| crystal | space group | method | result |
|---|---|---|---|
| Co1 Fe1 | Amm2 | PBEsol | unit cell volume 130.6 Å³; number of atoms in the cell 12 |
| MgCdZn2S4 | R3m | r2SCAN | unit cell volume (hexagonal axes) 522.0 Å³; number of formula units Z 3 |
| KSnAs | P3m1 | PET-MAD-S 1.6 (machine-learned potential) | unit cell volume 94.47 Å³; number of atoms in the cell 3; volume per atom 31.49 Å³ |
| Ag2CuSn | Pm | PET-MAD-S 1.6 (machine-learned potential) | unit cell volume 138.4 Å³; number of atoms in the cell 8; volume per atom 17.30 Å³ |
| Pb4 S1 Se2 Te1 | Cm | GFN1-xTB (tight binding) | unit cell volume 418.5 Å³; number of formula units Z 2 |
| Ba1 Co2 O8 Si2 | P1 | PBE+U | unit cell volume (13 atoms) 203.2 Å³ |
| Ba1 Ge2 Ni5 | Immm | r2SCAN | unit cell volume (16 atoms) 247.0 Å³ |
| As1 Cl1 Hg3 S4 | P6_3mc | PBE | unit cell volume (18 atoms) 494.1 Å³ |
| Ge1 Ni2 Si1 | Pmn2_1 | PBE | unit cell volume 103.7 Å³; number of formula units Z 2 |
| ZnO (zinc oxide) | - | PBE | unit cell volume (4 atoms) 48.81 Å³ |
| C1 Ge1 Si4 Sn2 | Pm | MS-B86bl | unit cell volume (8 atoms) 169.1 Å³ |
| ZnHg3Se4 | P-43m | PBE | unit cell volume (8 atoms) 230.8 Å³; volume per atom 28.85 Å³ |